DFT-HSE06 run on ZnMg3Te4 in P-43m, No. 215 finished: calculated band-gap energy = 2.82 eV